Computed values

IrAsSe [Pca21]; r2SCAN shifted to the HSE06 gap; calculated absorption onset relative to the band gap: 0.75 eV; E_onset (direct absorption, α = 10/μm): 2.73 eV; α_dir(589 nm): 0.00 per μm; ideal PCE at 0.5 μm absorber thickness (direct transitions only): 6.2 %
Rb12O5F2 [C2/m]; r2SCAN+rVV10 shifted to the HSE06 gap; calculated absorption onset relative to the band gap: 0.53 eV; E_onset (direct absorption, α = 10/μm): 3.41 eV; α_dir(589 nm): 0.00 per μm; ideal PCE at 0.5 μm absorber thickness (direct transitions only): 8.8 %